Rb2TlAlF6 (Fm-3m) by HSE06 => calculated band gap 6.5 eV
Y2NiGe (P21/m) by r²SCAN => bulk elastic modulus 83 GPa
CePdSb2 (P4/nmm), neutral missing Pd atom, simulation box of 32 atoms by SCAN => DOS within ~0.4 eV of EF 1.649 states/eV per atom
C3H4KN9O3 (P-1) by r2SCAN+rVV10 => number of 2p electrons per nitrogen atom in filled states 3.0, occupied N 2p band center relative to the valence band maximum -3.86 eV, number of 1s electrons per hydrogen atom in filled states 0.5, occupied H 1s band center relative to the valence band maximum -5.30 eV
Sc3Mg2Pd3 (P63/mcm) by r²SCAN => density 5.56 g/cm^3, energy above the lowest-energy combination of other phases 1 meV/atom, cohesive energy per atom 4.17 eV atom⁻¹, density of states at the Fermi level 0.84 per eV per atom
Y3CuSe6 (P-1) by HISS => average volume per atom 25 Å³ per atom
La3Al2I2 (C2/m) by r2SCAN+rVV10 => shear modulus of elasticity 23.4 GPa, Young modulus 58.9 GPa, Poisson coefficient 0.26, density 5.29 g/cm^3, bulk modulus 40.8 GPa, universal anisotropy index (5G_V/GR + KV/KR − 6) 0.61
rhombohedral magnesium cyanamide (01-12) on an orthorhombic GeAsSe(001) substrate by r2SCAN+rVV10 => work of separation 0.28 J m-2, shortest interfacial contact distance 3.17 Å, interfacial dipole -0.03 eV
Ti6CrCo5 (Cmmm) by Meep, on r2SCAN => contrast for dense lines and spaces on the mask 92.4 %, two-pitch best-focus delta of the mask 15.1 nm
BaCuAl2 (Cmcm) by r²SCAN => intrinsic resistivity at 300 K 27 μΩ·cm
Zr5C4O (R-3m) by r2SCAN, harmonic => maximum phonon frequency (r2SCAN) 655 cm^-1, softest cell-doubling zone-boundary phonon in r2SCAN (imaginary frequencies given as negative) 49 cm^-1, top-to-bottom frequency ratio of the lowest-lying gap in the r2SCAN phonon spectrum (set to 1 in the absence of a gap) 1.129
ScMnCu4Ga2 (P4/mmm) by r²SCAN => free-carrier plasma energy without interband screening 4.87 eV, smallest eigenvalue of the unscreened plasma frequency tensor 4.47 eV, lowest plasmon energy ħω_pl 14.40 eV, quasi-static Q_LSPR (−ε1/ε2) at 633 nm 0.31, solar absorptance at zero transmittance 44 %, daylight transmittance of a 10 nm film 32 %
Pd4AgAu3 (P2/m) by r²SCAN => ρλ along the worst axis 14.4 ×10⁻¹⁶ Ω m²
SrBiO2Br (Pnma) by Meep, on r2SCAN with the gap of HSE06 => extinction ratio of the wire grid at 193 nm 36.8 dB, 193 nm transmittance as a wire-grid polarizer 23 %
Ba2GaSi5In2 (Amm2) by HSE06 => DOS within ~0.4 eV of EF 0.266 states/eV per atom
4H-SiC (P63mc), interstitial H next to interstitial N by HSE06 (remark: N_i can rearrange into a lower defect) => binding energy of the complex for EF at the VBM (isolated defects minus complex) 1.01 eV, binding energy of the complex for EF at midgap (isolated defects minus complex) 3.05 eV, binding energy of the complex for EF at the CBM (isolated defects minus complex) 0.78 eV, binding energy of the complex for neutral defects (isolated defects minus complex) 3.81 eV
PtNi6Cu (P4/mmm) by MACE-MPA-0 (machine-learned potential) => average volume per atom 12 Å³ per atom
CaSe2O6 (P21/c) by r²SCAN => number of 4p electrons per selenium atom in filled states 1.8, occupied Se 4p band center relative to the valence band maximum -4.85 eV, number of 2p electrons per oxygen atom in filled states 4.9, occupied O 2p band center relative to the valence band maximum -2.26 eV
Nb6VW (Amm2) by r²SCAN => density 9.51 g/cm^3
SnGe4S3Te2 (R3m) by PBEsol => bulk elastic modulus 46 GPa
GdZnPO (R-3m), T = 600 K by r²SCAN => lattice thermal conductivity κL of an individual 100 nm crystallite along the a axis 3.2 W/(m·K), lattice thermal conductivity κL of an individual 100 nm crystallite along the b axis 3.2 W/(m·K), lattice thermal conductivity along the c axis within a single 100 nm grain 1.6 W/(m·K)
Tl2Sc2PaS6 (C2/m) by r2SCAN+rVV10 => magnitude of the spin contribution to the protactinium magnetic moment in the presence of SOC 0.77 μB, total spin magnetic moment with spin-orbit coupling 0.92 μB per formula unit
Rb2Ca2AsP (P4mm) by r2SCAN with spin–orbit coupling => VB spin splitting 0.00 meV, CB spin splitting 0.00 meV
LaPt3AuB (P6/mmm) by r²SCAN => R(450 nm) 50 %, R(550 nm) 52 %, R(633 nm) 54 %, R(650 nm) 54 %
Ru2AsP3 (Pm) by r²SCAN => largest thickness-shear coupling k² 0.0 %, maximum e31,f of a clamped film 0.11 C/m², maximum energy harvesting figure of merit 0.05 GPa
BaSrF2 (R-3m) by r²SCAN => ε2^inter(3 eV) 2.5, ε2^inter(5 eV) 1.1
HfSn3S7Se (R3m), neutral missing S atom (site 1 of 3), 24-atom host supercell, chemical potentials taken from the elemental phases by MACE-MPA-0+D3(BJ) (machine-learned potential) => formation energy E_f 1.9 eV
Zn2SnSiAs4(001) surface (I-4), terminated by a half-occupied layer of ZnSn over 2 As, from the bulk band edges by HSE06 => surface electron affinity (EA) 3.3 eV
tetragonal AlGaAs2(112) [zincblende (110)] on top of tetragonal AlInAs2(112) [zincblende (110)], fit 2 by r2SCAN+rVV10 (remark: not checked against measurements) => VBM of AlGaAs2 relative to AlInAs2 -0.13 eV, CBM of AlGaAs2 relative to AlInAs2 0.11 eV
Rb3PaGe2O8 (P-3m1) by r2SCAN shifted to the HSE06 gap => refractive index n (λ → ∞) 1.72, high-frequency dielectric constant 2.95, refractive index at a wavelength of 589 nm 1.74, birefringence Δn at long wavelengths 0.019, optical anisotropy Δn (589 nm) 0.020, Abbe's number 42
C4H5BrN2O (P-1), -3% (001) biaxial strain by rVV10 => directional harmonic mean hole mass ⟨1/mh*⟩⁻¹ 2.952 m0, E_strain 1.813 meV/atom, average of the two in-plane principal stresses (tension taken as positive) -0.954 GPa
AcRh2Si (Cmcm) by r²SCAN => electric field gradient Vzz at Ac 8.25 ×10²¹ V/m², electric field gradient asymmetry η at the actinium nucleus 0.21, electric field gradient Vzz at Si -1.80 ×10²¹ V/m², electric field gradient asymmetry η at the silicon nucleus 0.00